Hf2ON2 in P1, #1 was studied in r2SCAN, where its shear modulus of elasticity equals 109 GPa, its E equals 281 GPa, its Poisson's coefficient ν equals 0.29, its ρ equals 10.5 g/cc, its bulk modulus equals 225 GPa and its universal anisotropy index A^U equals 0.03.